First-principles data

monoclinic Sn4Cu3Au [No. 10] by DFT (PBEsol) → unit cell volume (Z = 1) 155.0 Å³
orthorhombic AuCs2Sb [No. 63] by PET-OMat-S (machine-learned potential) → unit cell volume 700.7 Å³, number of atoms in the cell 16
In2AlGaP2Sb2 [Cm] by DFT (PBEsol) → volume of the conventional unit cell (16 atoms) 429.2 Å³, volume per atom 26.82 Å³
Sr3Mn2O7 [I4/mmm] by DFT (PBEsol) → cell volume V (Z = 2) 286.0 Å³
tetragonal OsNb [No. 123] by DFT (PBEsol) → unit cell volume (Z = 1) 31.52 Å³
rhombohedral Al3Ga5N4P4 [No. 160] by DFT (r2SCAN) → unit cell volume (hexagonal axes) 741.5 Å³, number of formula units Z 3
tistarite (titanium(III) oxide) by SevenNet-l3i5 (machine-learned potential) → unit cell volume (hexagonal axes) 316.5 Å³, number of atoms in the cell 30
CdZnV2O7 [C2] by DFT (LDA) → unit cell volume 269.6 Å³, number of atoms in the cell 22
hexagonal ZrSiO4 (zirconium silicate) [No. 186] by optPBE-vdW → conventional cell volume (Z = 2) 286.4 Å³
trigonal Al3Cu2Ir [No. 164] by DFT (r2SCAN) → volume of the conventional unit cell (Z = 1) 78.87 Å³
tetragonal Nb2Ti3N5 [No. 139] by PET-OMAD-S (machine-learned potential) → unit-cell volume 196.5 Å³, number of formula units Z 2
orthorhombic AlBa2As [No. 38] by SevenNet-l3i5 (machine-learned potential) → unit cell volume (Z = 2) 278.3 Å³, volume per atom 34.78 Å³
tetragonal Al4InN2As3 [No. 119] by optB86b-vdW → unit-cell volume (Z = 2) 358.3 Å³
trigonal Ga32Al15O72B [No. 143] by DFT (r2SCAN) → volume of the unit cell 1110 Å³, number of formula units Z 1
monoclinic Sn2Ge3SSe4 [No. 8] by MACE-MPA-0 (machine-learned potential) → unit-cell volume (20 atoms) 494.3 Å³
monoclinic ScHg2CuTe4 [No. 8] by DFT (r2SCAN) → cell volume V 524.0 Å³, number of formula units Z 2
orthorhombic GaCdAsS [No. 24] by r²SCAN+rVV10 → unit cell volume 378.6 Å³, number of atoms in the cell 16
rhombohedral CsClF6 [No. 166] by DFT (LDA) → cell volume (hexagonal axes) 378.7 Å³, number of formula units Z 3, volume per atom 15.78 Å³
Mn2OSeI2 [Pmm2] by rev-vdW-DF2 → cell volume (6 atoms) 147.9 Å³
BaN2 [I4/mmm] by vdW-DF-C09 → cell volume V (6 atoms) 106.3 Å³
tetragonal Hf4N5 [No. 87] by DFT (r2SCAN) → volume of the unit cell 225.9 Å³, number of atoms in the cell 18
cubic BaCl2 [Fm-3m] by DFT (PBEsol) → conventional cell volume 376.9 Å³, number of atoms in the cell 12, volume per atom 31.41 Å³
monoclinic AcK2RbCl6 [No. 14] by r²SCAN+rVV10 → unit cell volume 679.4 Å³, number of formula units Z 2
tetragonal BiFe2LiO4 [No. 129] by PBE+U → unit cell volume 224.0 Å³, number of formula units Z 2
Cs3In3P2 [R-3m] by DFT (r2SCAN) → unit cell volume (hexagonal axes) 809.6 Å³, number of formula units Z 3
rhombohedral PbSiGe2 [No. 160] by PET-OMat-S (machine-learned potential) → unit cell volume (hexagonal axes) 327.7 Å³, number of atoms in the cell 12
tetragonal ZnPt9Co2 [No. 123] by DFT (r2SCAN) → cell volume (Z = 1) 175.0 Å³
tetragonal ordered Hf0.5Ti0.5O2 [No. 88] by SevenNet-0 (machine-learned potential) → cell volume (24 atoms) 257.7 Å³, volume per atom 10.74 Å³
orthorhombic AgZn7Pt [No. 42] by DFT (PBEsol) → unit cell volume (36 atoms) 509.7 Å³, volume per atom 14.16 Å³
monoclinic In2Ni2La [No. 12] by DFT (r2SCAN) → conventional cell volume (10 atoms) 205.4 Å³, volume per atom 20.54 Å³
tetragonal IrZr2 [No. 139] by DFT (PBE) → unit cell volume 116.7 Å³, number of formula units Z 2
triclinic Ga7InCu8O16 [No. 1] by DFT (r2SCAN) → unit cell volume 386.2 Å³, number of formula units Z 1